r²SCAN+rVV10 with HSE06 band edges predicts that a bismuth antisite on the antimony site (Bi(Sb)) in BiSb₃Se₆ in P2₁/m (2e site, x = 0.35, y = 0.25, z = 0.93, in the growth limit that most favours the defect) has a defect formation energy at the valence band maximum (q = 0) of -0.06 eV.

r²SCAN+rVV10 predicts that Ba₂RhAgN in P4/mmm has an elastic modulus c11 of 103 GPa, an elastic modulus c12 of 22.6 GPa, an elastic modulus c13 of 30.7 GPa, an elastic modulus c33 of 247 GPa, an elastic modulus c44 of 19.5 GPa and an elastic modulus c66 of 15.6 GPa.

r²SCAN+rVV10 predicts that the Sn(100) (I4₁/amd)/BaAg₂(011) (Imma) interface has an ideal work of separation (W_sep) of 1.19 J/m², a smallest cross-interface atomic separation of 2.90 Å and a Φ(film) − Φ(substrate) of 1.90 eV.

DD-r²SCANH with spin-orbit coupling predicts that Th₂Se₅ in Pbcn (using the r²SCAN-relaxed structure) has a calculated Eg of 1.22 eV.

GGA-PBEsol gives UPd₅Al₂ in I4/mmm (+2.25% equibiaxial strain in (110)) an electronic DOS in a window of about ±0.2 eV centered on the Fermi energy of 1.153 states/eV per atom, a DOS spin polarization near EF of 78.37 %, a strain energy of 10.62 meV atom⁻¹ and a direction-averaged in-plane stress σip (positive for tension) of 4.871 GPa.

r²SCAN gives SiO₂ in I4̄3m a heat of formation of -3.01 eV atom⁻¹. Experimentally, SiO2 (cristobalite) has a formation enthalpy of -909.5 kJ/mol (298 K).

r²SCAN gives VAl in Pmma a mean Bader effective charge QB of V of 0.15 e and a mean Bader effective charge QB of Al of -0.15 e.

r²SCAN predicts that LiCeOS in P4/nmm has an E_hull of 10 meV atom⁻¹, an atomisation energy per atom of 5.51 eV atom⁻¹ and a mass density of 4.72 g/cm³.

r²SCAN+U predicts that CuNi₂TeO₆ in P1 has an avg. spin mag. moment per Cu (own + induced) of 1 μB.

r²SCAN gives Ca3La3Pd4 in Amm2 a distance between nearest palladium atoms of 2.97 Å, a nearest-neighbour bond length d(Ca–Pd) of 3.10 Å and a nearest-neighbour bond length d(La–Pd) of 3.11 Å.

HSE gives CaLa₂O₂ in I4/mmm a magnitude of the largest Ca magnetic moment within atomic spheres of 0.10 μB.

HSE gives Mn3Co4Ga in I4/mmm a magnetization M of 2.04 μB per atom.

LDA gives an isolated sheet of Mo₂STe₃ in C2/m (2-layer) a calculated Eg of 0.60 eV.

GGA-PBEsol gives CGeSi8 in R3m a Debye temperature ΘD from the average sound velocity of 563.0 K.

r²SCAN predicts that Sr₂Zn₂O₂TeSe in P3m1 has a maximum Pockels coefficient r_max of 2.74 pm/V, a maximum electro-optic figure of merit n³r of 24.7 pm/V and a highest n³r normalized by the relative permittivity in the field direction of 2.56 pm/V.

MACE-MPA-0 (machine-learned potential) predicts that Mg3Sc4Al in P4/mmm (remark: without LO-TO splitting) has a highest Γ-point phonon frequency of 263 cm^-1.

r²SCAN+D3 gives B2 NiGa in Pm-3m a lattice parameter a of 2.862 Å. Measurements on it find a = 2.88 Å (CsCl type).

HSE gives YbPa₃O₈ in Pm3̄m a calculated single-spin-channel band gap of 5.03 eV.

r²SCAN gives MoNiAs in P-62m a bulk modulus B0 of 224 GPa.

HSE06+D3(BJ) predicts that Hg substituting for Ga (site 1 of 3) in InGa3Te3Se in P3m1 (1 in 12) has a calculated largest gap near EF of 0.675 eV and a calculated ε(lowest unoccupied) − ε(highest occupied) of 0.000 eV.

r²SCAN gives Ni₆In₂C in P4/mmm an ε″ (interband, 0.5 eV) of 67, an ε″ (interband, 0.75 eV) of 58, an ε″ (interband, 1 eV) of 46, an ε″ (interband, 1.25 eV) of 30, an ε″ (interband, 1.5 eV) of 20 and an ε″ (interband, 2 eV) of 13.

DEVSIM, from AMSET on r²SCAN's bands predicts that Hg₂BeTe₃ in Cmc2₁ (carriers: electrons, level: amset, length: 16, thickness: 5, oxide: 1, gates: 2, supply: 0.7, off: -8) has an n-channel ION of 1318 μA/μm.

r²SCAN on a learned potential's paths predicts that Sr migration by the vacancy mechanism in Sr3La(CN2)2F5 in Cm (charge: 2, path: the easiest) has a diffusion energy barrier of 0.92 eV.

HSE predicts that Cs₂ThI₆ in Fm3̄m has a heat of formation of -1.68 eV atom⁻¹.